First-principles data

Calculations on LiAgGa2S4 (#82) with PBEsol yield a minimum optical phonon frequency ω_min at the Γ point (imaginary modes negative) of 60.68 cm⁻¹, an orientationally averaged electronic relative permittivity εr,∞ of 6.130, a polarization-averaged long-wavelength refractive index of 2.476 and a signed birefringence (nε − nω) of -0.001. Calculations on Rh4Ni (#87) (at 10 gigapascals) with HSE06 yield a minimum optical phonon frequency ω_min at the Γ point (imaginary modes negative) of 146.2 cm⁻¹. Calculations on NaC9H7O7 (#2) (uniaxially strained by -1.5% along [001]) with r²SCAN+D3(BJ) yield a minimum optical phonon frequency ω_min at the Γ point (imaginary modes negative) of 56.55 cm⁻¹, an orientationally averaged electronic relative permittivity εr,∞ of 2.680 and a polarization-averaged long-wavelength refractive index of 1.637. With PET-OMat-S (machine-learned potential), we obtain for BaSrAsI (#160) a minimum optical phonon frequency ω_min at the Γ point (imaginary modes negative) of 48.62 cm⁻¹. With HSE06, we obtain for La2NCl (#166) a minimum optical phonon frequency ω_min at the Γ point (imaginary modes negative) of 109.4 cm⁻¹. With r²SCAN, we obtain for Ba4As2ClBr (P2/m) (on the lattice of Sr4As2ClBr) a minimum optical phonon frequency ω_min at the Γ point (imaginary modes negative) of 36.96 cm⁻¹. Calculations on MgCdGe2P3As (#1) (uniaxially strained by +1.5% along [010]) with PBEsol yield a minimum optical phonon frequency ω_min at the Γ point (imaginary modes negative) of 66.20 cm⁻¹. Calculations on ZnO (P63mc) (+1% biaxial strain in the (11-20) plane, other dimensions held) with PBEsol yield a minimum optical phonon frequency ω_min at the Γ point (imaginary modes negative) of 30.65 cm⁻¹. Calculations on D022 vanadium trialuminide (sheared by +4.5% between the [100] and [001] axes) with PBEsol yield a minimum optical phonon frequency ω_min at the Γ point (imaginary modes negative) of 218.2 cm⁻¹. With HSE06, we obtain for SnPbS2 (R-3m) a minimum optical phonon frequency ω_min at the Γ point (imaginary modes negative) of -56.31 cm⁻¹. With PET-OMat-S (machine-learned potential), we obtain for KMgCuSe2 (#13) a minimum optical phonon frequency ω_min at the Γ point (imaginary modes negative) of -42.42 cm⁻¹. Calculations on SrGeBr6 (#225) with PET-MAD-S 1.6 (machine-learned potential) yield a minimum optical phonon frequency ω_min at the Γ point (imaginary modes negative) of -44.54 cm⁻¹. Calculations on Na3H2At (#139) (under biaxial strain of -1% in the (001) plane) with r²SCAN yield a minimum optical phonon frequency ω_min at the Γ point (imaginary modes negative) of 56.52 cm⁻¹, an orientationally averaged electronic relative permittivity εr,∞ of 3.429, a polarization-averaged long-wavelength refractive index of 1.852 and a signed birefringence (nε − nω) of 0.011. With GFN1-xTB (tight binding), we obtain for Ti3TaCN3 (#123) a minimum optical phonon frequency ω_min at the Γ point (imaginary modes negative) of 164.5 cm⁻¹. With HSE12, we obtain for Sr2Ir2AlSi (#99) (under biaxial strain of -1.5% in the (001) plane) a minimum optical phonon frequency ω_min at the Γ point (imaginary modes negative) of 102.2 cm⁻¹. Calculations on Ca2SnF8 (C2/m) (+2.25% shear strain between [010] and [001]) with PBEsol yield a minimum optical phonon frequency ω_min at the Γ point (imaginary modes negative) of 101.9 cm⁻¹, an orientationally averaged electronic relative permittivity εr,∞ of 2.299 and a polarization-averaged long-wavelength refractive index of 1.516.